DFT results

## Rb2NpSnTe4 in P2/m, no. 10
r2SCAN+rVV10 results
conduction-band effective mass along a: 1.9 m0
me*[010]: 4.5 m0

## CaThN2 in I4_1/amd, no. 141
r2SCAN results
in-plane (ab) electron effective mass: 0.31 m0
electron mass parallel to the c-axis: 1.5 m0

## K2LiGeBr5 in Cmc21
r2SCAN+rVV10 results
conduction-band effective mass along a: 0.27 m0
electron mass parallel to the c-axis: 1.5 m0

## AuV3O9 in C2/c
r2SCAN results
conduction-band effective mass at 14° from [10−1]: 1.1 m0
me*[010]: 1.3 m0
conduction-band effective mass at 9° from [101]: 3.9 m0

## Na3Cu3As2 in R-3m
r2SCAN results
in-plane (ab) electron effective mass: 0.13 m0
electron mass parallel to the c-axis: 1.4 m0

## BaInF5 in P2_12_12_1, no. 19
r2SCAN results
me*[010]: 0.53 m0
conduction-band effective mass along a: 0.56 m0
electron mass parallel to the c-axis: 0.71 m0

## Tl3La2HoSe6 in C2/m
r2SCAN+rVV10 results
effective mass mn* for electrons 8° away from the a axis: 0.58 m0
me*[010]: 0.89 m0
effective mass of electrons at an angle of 8° to the normal of the ab plane: 2.2 m0

## Cs3NpSe4 in Cmmm, no. 65
r2SCAN+rVV10 results
electron mass parallel to the c-axis: 2.7 m0
me*[010]: 6.6 m0
conduction-band effective mass along a: 17 m0

## NaCu2O2 in Pnma
r2SCAN results
me*[010]: 13 m0
conduction-band effective mass along a: 18 m0
electron mass parallel to the c-axis: 37 m0

## C24H22N4O8S2 in P-1
r2SCAN+rVV10 results
conduction-band effective mass at 20° from [101]: 15 m0
conduction-band effective mass at 10° from [10−1]: 41 m0

## C14H28N2O6 in P-1
r2SCAN+rVV10 results
conduction-band effective mass at 16° from [10−1]: 18 m0
effective mass of electrons at an angle of 18° to the crystallographic b axis: 25 m0

## CaCuO2 in Cmmm, no. 65
r2SCAN results
conduction-band effective mass along a: 0.56 m0
me*[010]: 40 m0